Simulation summary

DFT-r2SCAN run on PdMg2Sr (Cmcm, No. 63) finished: cell volume = 406.4 Å³, number of atoms in the cell = 16
PET-OMat-S (machine-learned potential) run on VMoB4 (P-6m2) finished: volume of the unit cell (Z = 2) = 105.6 Å³, volume per atom = 8.802 Å³
DFT-r2SCAN run on SnMg2Ca2Ge (Imma, No. 74) finished: cell volume = 614.3 Å³, number of formula units Z = 4, volume per atom = 25.60 Å³
DFT (LDA) run on Ga2CoRu (P4/mmm, No. 123) finished: conventional cell volume (4 atoms) = 48.84 Å³
DFT-PBEsol run on LuScO3 (P3m1, No. 156) finished: unit cell volume (Z = 1) = 57.73 Å³
DFT-r2SCAN run on Pd2TiLa (P4/mmm, No. 123) finished: volume of the unit cell (Z = 1) = 78.19 Å³
r2SCAN+rVV10 run on LuHCl (R-3m, No. 166) finished: unit cell volume (hexagonal axes) = 302.8 Å³, number of atoms in the cell = 18
r2SCAN+rVV10 run on Ba3TiAs4 (Pnma) finished: cell volume = 979.2 Å³, number of formula units Z = 4